crystal & symmetry & case & theory & remark & result \\
\hline
cubic Ba$_{2}$AlBiO$_{6}$ & #225 & - & DFT (LDA) & without LO-TO splitting & highest zone-center phonon frequency 688 cm-1 \\
Zr4GaC2 & Cmcm & - & DFT (r2SCAN) & - & absorption of a small sphere in water (400 to 700 nm) 13 μm²/μm³; absorption of a small sphere in water (700 to 1350 nm) 7.1 μm²/μm³ \\
titanium nitride (100) on top of CsS (010) & - & - & r²SCAN+rVV10 & - & shortest distance across 2.57 Å; interface dipole 0.521 eV \\
orthorhombic SrMgPd & #62 & - & DFT (r2SCAN) & - & elastic constant (C11) 78.2 GPa; elastic constant (C12) 34.3 GPa; elastic constant (C13) 26.2 GPa; elastic constant (C22) 68.4 GPa; elastic constant (C23) 40.4 GPa; elastic constant (C33) 58.3 GPa \\
monoclinic Co(HSeO$_{3}$)$_{2}$·2H$_{2}$O & #14 & - & r²SCAN+U+rVV10 & - & electrons per atom (filled shells, Co 3d) 7.2; band centre from the valence band top (filled shells, Co 3d) -2.12 eV; electrons per atom (filled shells, H 1s) 0.4; band centre from the valence band top (filled shells, H 1s) -7.52 eV; electrons per atom (filled shells, Se 4p) 2.1; band centre from the valence band top (filled shells, Se 4p) -5.42 eV \\
Ru3Ni2Cu & P4mm & -0.75% biaxial strain in the (001) plane & DFT (r2SCAN) & - & calculated band gap 0.00 eV \\
Hf8Pd3Ag & P4/mmm & - & DFT (r2SCAN) & - & field gradient Vzz (Ag) -7.06 ×10²¹ V/m²; field gradient's asymmetry (Ag) 0.00 \\
rhombohedral Ag$_{3}$SiO$_{4}$ & #161 & - & DFT (r2SCAN) & - & bulk modulus 101 GPa \\
rhombohedral Ca$_{2}$BiBr & #166 & -1% uniaxial strain along [0001] & DFT (r2SCAN) & - & calculated smallest direct gap 1.057 eV \\
rhombohedral SrHf$_{4}$(PO$_{4}$)$_{6}$ & #148 & - & DFT (r2SCAN) & - & isochoric specific heat at 298 K 0.418 J/(g K) \\
Sr4HfCoO8 & Cmmm & neutral Sr vacancy (site 1 of 2), 28-atom cell & HISS & - & calculated widest gap near the Fermi level 1.862 eV; calculated gap between filled and empty levels 1.862 eV; net spin moment of the cell 4 μB; largest spin moment on one atom 1.169 μB \\
WGaS4 & C2/m & - & hybrid DFT (HSE06) & - & volume 19.3 Å³/atom \\
CoIr & C2/m & - & DFT (r2SCAN) & - & formation energy 0.06 eV/atom \\
tetragonal MgZnSe$_{2}$ & #122 & Se 3d5/2 core level & hybrid DFT (HSE06) & - & binding energy from the valence band top 52.12 eV \\
orthorhombic AgAu$_{4}$AlSn$_{2}$ & #25 & - & SG4 & - & volume 18.5 Å³/atom \\
monoclinic TlCaVO$_{4}$ & #11 & - & r²SCAN+rVV10 & - & exfoliation energy 19.5 meV/Å²; exfoliation energy 47 meV/atom; layer ionisation energy 6.51 eV \\